First-principles data

SrNp4O12 in C2/m by HSE => computed band gap 2.01 eV
tetragonal Ta₂Ni (211) deposited on antifluorite Mg₂Si (110) by r2SCAN+rVV10 (remark: this method failed a lab check: work of separation) => interfacial work of separation 3.08 J/m^2
Bi2Se in P-3m1 by r2SCAN+rVV10 => sliding energy barrier 5.92 meV Å⁻², energy barrier for interlayer sliding at the more resistant gap if two exist 5.92 meV Å⁻²
RhTa₃ in Pm3̄n by r²SCAN => interband ε2 at 0.5 eV 87, interband ε2 at 0.75 eV 67, interband ε2 at 1 eV 50, interband ε2 at 1.25 eV 44, interband ε2 at 1.5 eV 42, interband ε2 at 2 eV 40
Na₂MnAsO₇C in P2₁/m by r2SCAN+U shifted to the HSE06 gap => computed absorption onset relative to the band gap 0.29 eV, optical absorption edge at 10 μm⁻¹ (direct transitions only) 2.61 eV, α at 589 nm (direct transitions only) 0.00 per μm, ideal solar cell efficiency for a 0.5 μm thick absorber with direct absorption only 7.7 %
K3SnF7 in Cm by r2SCAN shifted to the HSE06 gap => optical absorption edge at 1 μm⁻¹ (direct transitions only) 7.17 eV, computed absorption onset relative to the band gap 0.57 eV, optical absorption edge at 10 μm⁻¹ (direct transitions only) 8.08 eV, α at 589 nm (direct transitions only) 0.00 per μm, ideal solar cell efficiency for a 0.5 μm thick absorber with direct absorption only 0.0 %
Al₄AuPd in P4/mmm by GGA-PBEsol => computed band gap 0.00 eV
rubidium aluminum sulfate in P3̄m1, positive charge carriers (holes) by r2SCAN + spin-orbit coupling => thermoelectric power (TEP) at 900 K with doping of 1e+18 per cubic centimetre 863 uV/K, thermoelectric power (TEP) at 900 K with doping of 1e+19 per cubic centimetre 665 uV/K, thermoelectric power (TEP) at 900 K with doping of 1e+20 per cubic centimetre 466 uV/K, thermoelectric power (TEP) at 900 K with doping of 1e+21 per cubic centimetre 266 uV/K
CaSn₃/AlGaAs₂ (110) interface by r²SCAN => energy per unit interface area 0.40 J/m^2
GaPtIr₃Ge₃ in Pm by r²SCAN => density 13.85 g/cm^3, decomposition energy ΔEd (compound minus competing phases) 30 meV per atom, N(EF) 0.44 per eV per atom
Mg3Ti2VN6 in P-1 by r²SCAN => net magnetic moment μ 0.00 Bohr magnetons per atom
Mn₂NbHf in I4/mmm by r²SCAN => small-sphere absorption in water over the 400–700 nm range 11 μm²/μm³, small-sphere absorption in water over the 700–1350 nm range 3.3 μm²/μm³